Task: estimate the r²SCAN with HSE06 band edges result for Zr on Y's site in Y3Ga5O12 (Ia-3d) (remark: further charges may be stable).
Answer: ZPL for capture of a valence-band hole (initial charge state 0) 4.49 eV, structural relaxation energy after a defect of charge 0 captures a hole 0.82 eV, mean phonon energy Eph for capture of a hole by the 0 charge state 68 meV, lower-bound Huang-Rhys factor for capture of a hole by the defect with charge 0 12.1, classical activation barrier to radiationless hole capture at a centre of charge 0 4.11 eV and peak emission energy Eem for hole capture at charge 0 (if radiative) 3.67 eV

Task: estimate the r²SCAN+rVV10 with HSE06 band edges result for a Sn-site vacancy in stannite Ag2CdSnS4 (remark: further charges may be stable).
Answer: 0–0 transition energy for electron capture starting from charge state +1 0.72 eV, Franck-Condon shift dFC for capture of an electron by a center of charge +1 0.94 eV, avg. phonon energy (e⁻ capture at q = +1) 16 meV and classical barrier height Eb for radiationless electron capture at defect charge +1 0.01 eV

Q: What does r²SCAN with HSE06 band edges give for a N-on-S substitution in HP3-silicon disulfide?
A: The 0–0 transition energy for electron capture starting from charge state 0 is 3.14 eV, the Franck-Condon shift dFC for capture of an electron by a center of charge 0 is 0.58 eV, the avg. phonon energy (e⁻ capture at q = 0) is 62 meV, the lower bound on the Huang–Rhys factor S for electron capture in charge state 0 is 9.3, the classical barrier height Eb for radiationless electron capture at defect charge 0 is 2.82 eV and the photoluminescence peak energy for radiative recombination of a conduction-band electron with the defect in charge state 0 is 2.56 eV.

Q: What does r²SCAN with HSE06 band edges give for O on P's site in Zn2Ge2AsP3 (C2) (site 2b at 0 0.76 0.5)?
A: The ZPL for capture of a valence-band hole (initial charge state 0) is 0.96 eV, the structural relaxation energy after a defect of charge 0 captures a hole is 0.25 eV, the mean phonon energy Eph for capture of a hole by the 0 charge state is 20 meV, the lower-bound Huang-Rhys factor for capture of a hole by the defect with charge 0 is 12.4, the classical activation barrier to radiationless hole capture at a centre of charge 0 is 0.50 eV and the peak emission energy Eem for hole capture at charge 0 (if radiative) is 0.71 eV.

Q: What does r²SCAN with HSE06 band edges give for a Bi-site vacancy in BiCdS2Br (C2/m)?
A: The 0–0 transition energy for electron capture starting from charge state -2 is 1.45 eV, the Franck-Condon shift dFC for capture of an electron by a center of charge -2 is 0.91 eV, the avg. phonon energy (e⁻ capture at q = -2) is 18 meV, the lower bound on the Huang–Rhys factor S for electron capture in charge state -2 is 50.5, the classical barrier height Eb for radiationless electron capture at defect charge -2 is 0.08 eV and the photoluminescence peak energy for radiative recombination of a conduction-band electron with the defect in charge state -2 is 0.54 eV.

Task: estimate the r²SCAN with HSE06 band edges result for a Nd-on-Sr substitution in SrMgSbF (P4/nmm) (remark: further charges may be stable).
Answer: ZPL for capture of a valence-band hole (initial charge state 0) 1.38 eV, structural relaxation energy after a defect of charge 0 captures a hole 0.34 eV, mean phonon energy Eph for capture of a hole by the 0 charge state 27 meV, lower-bound Huang-Rhys factor for capture of a hole by the defect with charge 0 12.4, classical activation barrier to radiationless hole capture at a centre of charge 0 0.80 eV and peak emission energy Eem for hole capture at charge 0 (if radiative) 1.04 eV

Task: estimate the r²SCAN with HSE06 band edges result for an O-on-P substitution in CdGaPS (R3m).
Answer: ZPL for capture of a valence-band hole (initial charge state -1) 1.22 eV, structural relaxation energy after a defect of charge -1 captures a hole 0.44 eV, mean phonon energy Eph for capture of a hole by the -1 charge state 32 meV, classical activation barrier to radiationless hole capture at a centre of charge -1 0.34 eV, peak emission energy Eem for hole capture at charge -1 (if radiative) 0.78 eV and emission bandwidth at 300 K for hole capture by a center of charge -1 0.38 eV

Q: What does DD-RSH-CAM give for C on Mg's site in MgO (Fm-3m) (remark: further charges may be stable)?
A: The ZPL for capture of a valence-band hole (initial charge state +1) is 4.54 eV, the structural relaxation energy after a defect of charge +1 captures a hole is 2.41 eV, the peak emission energy Eem for hole capture at charge +1 (if radiative) is 2.13 eV and the emission bandwidth at 300 K for hole capture by a center of charge +1 is 1.17 eV.

Q: What does DD-RSH-CAM give for a N-site vacancy in Ga7BN8 (Cm) (site 4b at 0.08 0.28 0.53) (remark: further charges may be stable)?
A: The 0–0 transition energy for electron capture starting from charge state +2 is 3.10 eV, the Franck-Condon shift dFC for capture of an electron by a center of charge +2 is 1.03 eV, the avg. phonon energy (e⁻ capture at q = +2) is 47 meV, the lower bound on the Huang–Rhys factor S for electron capture in charge state +2 is 22.0, the classical barrier height Eb for radiationless electron capture at defect charge +2 is 1.03 eV and the photoluminescence peak energy for radiative recombination of a conduction-band electron with the defect in charge state +2 is 2.07 eV.

Task: estimate the r²SCAN+rVV10 with HSE06 band edges result for a S-site vacancy in GeSb4S7 (P21/m) (site 2e at 0.54 0.25 0.32) (remark: further charges may be stable).
Answer: ZPL for capture of a valence-band hole (initial charge state -2) 0.85 eV, structural relaxation energy after a defect of charge -2 captures a hole 0.29 eV, mean phonon energy Eph for capture of a hole by the -2 charge state 23 meV, lower-bound Huang-Rhys factor for capture of a hole by the defect with charge -2 12.5, classical activation barrier to radiationless hole capture at a centre of charge -2 0.27 eV and peak emission energy Eem for hole capture at charge -2 (if radiative) 0.56 eV

Task: estimate the r²SCAN with HSE06 band edges result for In vacancy in stannite CuZn2InS4 (I-42m).
Answer: ZPL for capture of a valence-band hole (initial charge state -2) 1.25 eV, structural relaxation energy after a defect of charge -2 captures a hole 0.10 eV, peak emission energy Eem for hole capture at charge -2 (if radiative) 1.15 eV and emission bandwidth at 300 K for hole capture by a center of charge -2 0.17 eV

Q: What does r²SCAN with HSE06 band edges give for Ni on Zn's site in ZnAl2GeN4 (I-42m) (remark: further charges may be stable)?
A: The 0–0 transition energy for electron capture starting from charge state +1 is 2.80 eV, the Franck-Condon shift dFC for capture of an electron by a center of charge +1 is 0.44 eV, the avg. phonon energy (e⁻ capture at q = +1) is 80 meV, the lower bound on the Huang–Rhys factor S for electron capture in charge state +1 is 5.5, the classical barrier height Eb for radiationless electron capture at defect charge +1 is 3.18 eV and the photoluminescence peak energy for radiative recombination of a conduction-band electron with the defect in charge state +1 is 2.36 eV.

Q: What does r²SCAN with HSE06 band edges give for Ga on the Li site in LiGaSi2O6 (C2/c) (remark: further charges may be stable; The perfect crystal gains by a distortion that a defect or a carrier set off in another calculation, so it is probably unstable at 0 K, and these numbers are for the undistorted form)?
A: The ZPL for capture of a valence-band hole (initial charge state +1) is 3.73 eV, the structural relaxation energy after a defect of charge +1 captures a hole is 1.52 eV, the mean phonon energy Eph for capture of a hole by the +1 charge state is 64 meV, the lower-bound Huang-Rhys factor for capture of a hole by the defect with charge +1 is 23.8, the classical activation barrier to radiationless hole capture at a centre of charge +1 is 0.80 eV and the peak emission energy Eem for hole capture at charge +1 (if radiative) is 2.21 eV.

Q: What does r²SCAN+rVV10 with HSE06 band edges give for Li on Mg's site in Mg3HgSe4 (Pmn21) (site 4b at 0.25 0.33 0.5) (remark: further charges may be stable)?
A: The 0–0 transition energy for electron capture starting from charge state 0 is 1.98 eV, the Franck-Condon shift dFC for capture of an electron by a center of charge 0 is 0.59 eV, the avg. phonon energy (e⁻ capture at q = 0) is 25 meV, the lower bound on the Huang–Rhys factor S for electron capture in charge state 0 is 24.0, the classical barrier height Eb for radiationless electron capture at defect charge 0 is 0.80 eV and the photoluminescence peak energy for radiative recombination of a conduction-band electron with the defect in charge state 0 is 1.38 eV.

Q: What does r²SCAN with HSE06 band edges give for a Sb-site vacancy in IrSbP (P21/c)?
A: The ZPL for capture of a valence-band hole (initial charge state -1) is 0.76 eV, the structural relaxation energy after a defect of charge -1 captures a hole is 0.14 eV, the mean phonon energy Eph for capture of a hole by the -1 charge state is 15 meV, the lower-bound Huang-Rhys factor for capture of a hole by the defect with charge -1 is 8.9, the classical activation barrier to radiationless hole capture at a centre of charge -1 is 0.71 eV and the peak emission energy Eem for hole capture at charge -1 (if radiative) is 0.62 eV.

Q: What does r²SCAN with HSE06 band edges give for a N-site vacancy in cubic antiperovskite Ca3BiN (remark: further charges may be stable)?
A: The 0–0 transition energy for electron capture starting from charge state +2 is 0.53 eV, the Franck-Condon shift dFC for capture of an electron by a center of charge +2 is 0.21 eV, the photoluminescence peak energy for radiative recombination of a conduction-band electron with the defect in charge state +2 is 0.32 eV and the photoluminescence linewidth at 300 K for recombination of a conduction-band electron with the defect in charge state +2 is 0.24 eV.